## Y3Ni7Cu2 (R-3m)
DFT-r2SCAN results
energy above the convex hull: 0.0 meV per atom
E$_{coh}$: 4.73 eV atom⁻¹
density of states at the Fermi energy: 0.66 per eV per atom
band value of the electronic specific heat coefficient: 18.7 mJ/(mol K²)
density: 7.77 g/cm3

## YFeB (P4/nmm)
PBEsol+DMFT results
Sommerfeld parameter γ: 11.727 mJ/(mol K²)

## TaNi6Zn (P-6m2)
DFT-r2SCAN results
energy above the convex hull: 73 meV per atom
E$_{coh}$: 4.86 eV atom⁻¹
density of states at the Fermi energy: 0.41 per eV per atom
band value of the electronic specific heat coefficient: 7.84 mJ/(mol K²)
density: 10.79 g/cm3
formation energy with SOC: -0.199 eV atom⁻¹

## SrMgSn (P4/nmm)
DFT-r2SCAN results
energy above the convex hull: 0.0 meV per atom
E$_{coh}$: 2.92 eV atom⁻¹
density of states at the Fermi energy: 0.04 per eV per atom
band value of the electronic specific heat coefficient: 0.27 mJ/(mol K²)
density: 4.22 g/cm3
formation energy with SOC: -0.667 eV atom⁻¹

## orthorhombic lead hafnium oxide (PbHfO3) (Pbam)
DFT-r2SCAN results
C$_{V}$,m at 50 K: 31.0 J/(mol K)
C$_{V}$,m at 100 K: 59.0 J/(mol K)
C$_{V}$,m at 200 K: 90.0 J/(mol K)
C$_{V}$,m at 298 K: 104.5 J/(mol K)
C$_{V}$,m at 600 K: 118.5 J/(mol K)
C$_{V}$,m at 1000 K: 122.5 J/(mol K)

## CaYRh$_{4}$ (F$\bar{4}$3m)
DFT-r2SCAN results
energy above the convex hull: 0.0 meV per atom
E$_{coh}$: 5.29 eV atom⁻¹
density of states at the Fermi energy: 0.66 per eV per atom
band value of the electronic specific heat coefficient: 9.36 mJ/(mol K²)
density: 8.52 g/cm3

## CsTe (Pbam)
DFT-PBEsol results
softest optical mode frequency at q = 0 (negative if unstable): 22.02 cm-1
direction-averaged CLTE at room temperature: 39.86 10⁻⁶/K
average Grüneisen parameter at room temperature: 1.698
C$_{p}$ at room temperature: 52.38 J/(mol K)
entropy S at T = 298.15 K: 113.62 J/(mol K)

## V$_{5}$MoSi$_{2}$ (P$\bar{4}$m2)
DFT-r2SCAN results
energy above the convex hull: 2 meV per atom
E$_{coh}$: 5.30 eV atom⁻¹
density of states at the Fermi energy: 1.11 per eV per atom
band value of the electronic specific heat coefficient: 20.96 mJ/(mol K²)
density: 6.46 g/cm3

## TaRh2 (Pnma), (001) surface, 4.1 Å film
PBEsol+DMFT results
Sommerfeld parameter γ: 4.584 mJ/(mol K²)

## (N2O)(PF5)7 (P3m1)
a learned potential, harmonic, at constant volume, without any electrons' part, on a structure that the potential relaxed and DFT didn't results
constant-volume heat capacity C$_{V}$ at 298 K (MLIP, harmonic approximation): 756 J/(mol K)

## V$_{4}$Pd (Fmmm)
PBEsol+DMFT results
Sommerfeld parameter γ: 18.040 mJ/(mol K²)

## LuCu$_{6}$S$_{8}$ (Fm$\bar{3}$m)
PBEsol+DMFT results
Sommerfeld parameter γ: 8.92 mJ/(mol K²)

## La$_{14}$Ru$_{3}$Pt$_{6}$ (P3m1)
DFT-r2SCAN results
energy above the convex hull: 20 meV per atom
E$_{coh}$: 5.49 eV atom⁻¹
density of states at the Fermi energy: 0.89 per eV per atom
band value of the electronic specific heat coefficient: 48.5 mJ/(mol K²)
density: 8.61 g/cm3
formation energy with SOC: -0.775 eV atom⁻¹

## Sr$_{2}$Rh (Pnma)
DFT-r2SCAN results
energy above the convex hull: 64 meV per atom
E$_{coh}$: 3.15 eV atom⁻¹
density of states at the Fermi energy: 0.59 per eV per atom
band value of the electronic specific heat coefficient: 4.20 mJ/(mol K²)
density: 5.12 g/cm3

## La$_{6}$RuTe$_{5}$ (C2/m)
r2SCAN+rVV10 results
energy above the convex hull: 0.0 meV per atom
E$_{coh}$: 5.30 eV atom⁻¹
density of states at the Fermi energy: 0.47 per eV per atom
band value of the electronic specific heat coefficient: 13.3 mJ/(mol K²)
density: 6.52 g/cm3
formation energy with SOC: -1.581 eV atom⁻¹

## A15 Mo3Sn (Pm-3n), +0.8% biaxial strain in the (110) plane
PBEsol+DMFT results
Sommerfeld parameter γ: 6.588 mJ/(mol K²)